With r²SCAN+SOC, we obtain for Fe14CoAl (Cmmm) an orbital moments (spins along c, Co) of 0.065 μB and an orbital moments (spins along a, Co) of 0.065 μB. Calculations on C15 YFe2 with r²SCAN+SOC yield an orbital moments (spins along a, Y) of -0.006 μB and an orbital moments (spins along a, Fe) of 0.038 μB. Calculations on In2CrVO6 (R3) with r²SCAN+SOC yield an orbital moments (spins along c, Cr) of -0.026 μB, an orbital moments (spins along c, V) of -0.025 μB, an orbital moments (spins along a, Cr) of -0.026 μB and an orbital moments (spins along a, V) of -0.035 μB. With r²SCAN+SOC, we obtain for W2FeNi6 (C2/m) an orbital moments (spins along b, Fe) of 0.055 μB. Calculations on Co2NiPd6 (Fmmm) with r²SCAN+SOC yield an orbital moments (spins along b, Co) of 0.091 μB and an orbital moments (spins along b, Ni) of 0.077 μB. With r²SCAN+SOC, we obtain for the Ti-V-Rh compound Ti3VRh2 (P4/mmm) an orbital moments (spins along [1 −1 0], V) of -0.013 μB. Calculations on yttrium chromium nitride (Y3Cr2N6) (C2/m) with r²SCAN+SOC yield an orbital moments (spins along b, Cr) of -0.025 μB. With r²SCAN+SOC, we obtain for LiMnF5 (Pmmn) an orbital moments (spins along b, Mn) of -0.023 μB. With r²SCAN+SOC, we obtain for Cu2FeZr3S8 (R-3m) an orbital moments (spins along c, Fe) of 0.017 μB and an orbital moments (spins along a, Fe) of 0.053 μB. Calculations on the Cr-Mn-Co compound CrMnCo2 (P4/mmm) with r²SCAN+SOC yield an orbital moments (spins along c, Cr) of -0.016 μB, an orbital moments (spins along c, Co) of 0.068 μB, an orbital moments (spins along a, Cr) of -0.006 μB and an orbital moments (spins along a, Co) of 0.064 μB. With r²SCAN+SOC, we obtain for the V-Fe-Al compound V6FeAl (Pm-3) an orbital moments (spins along a, V) of -0.008 μB and an orbital moments (spins along a, Fe) of 0.031 μB. Calculations on the V-Cr-Ir-Pt compound VCrIrPt (Pmmm) with r²SCAN+SOC yield an orbital moments (spins along c, Ir) of -0.012 μB.